Simulation summary

tetragonal CuYSb₂ (P4/nmm), (100) facet, 10.6 Å thin film; MACE-MPA-0 (machine-learned potential); surface energy: 0.70 J/m2
monoclinic InPt₂Sr₂ (C2/c), (100) facet, 5.0 Å thin film; AM05 (remark: doubtful: it includes the strain energy of another functional's geometry); surface energy: 0.96 J/m2
orthorhombic AgBa (Pnma), (100) facet, Ag-terminated, with Ba beneath; r²SCAN; surface energy: 0.59 J/m2
HgCd6Te7 (R3), (21-34) surface; r²SCAN+rVV10; surface energy: 0.36 J/m2
orthorhombic CoYSi₂ (Cmcm), (110) facet, spin polarization neglected; r²SCAN; surface energy: 1.65 J/m2
monoclinic Al₆Co₈Y₉Lu (Pm), (10-2) facet; r²SCAN; surface energy: 1.15 J/m2
monoclinic Bi₃AsTe₃ (P2₁/m), (010) facet, 4.3 Å thin film; GGA-PBEsol; surface energy: 0.26 J/m2
P2S3 (P21/c), (010) surface; r²SCAN+rVV10; surface energy: 0.15 J/m2